RhZn3 [#139]
functional: r²SCAN
bare plasma frequency ωpl: 5.74 eV
rms band velocity at the Fermi level: 7.49 ×10⁵ m/s
product of electrical resistivity ρ and carrier mean free path λ: 11.4 ×10⁻¹⁶ Ω m²
minimum unscreened plasma frequency: 5.64 eV
ωp,max: 5.93 eV
ρλ product along the best axis: 10.3 ×10⁻¹⁶ Ω m²

Y2Pd6P3 [P-62m]
functional: r²SCAN
bare plasma frequency ωpl: 3.18 eV
rms band velocity at the Fermi level: 4.05 ×10⁵ m/s
product of electrical resistivity ρ and carrier mean free path λ: 20.7 ×10⁻¹⁶ Ω m²
minimum unscreened plasma frequency: 2.93 eV
ωp,max: 3.63 eV
ρλ product along the best axis: 16.0 ×10⁻¹⁶ Ω m²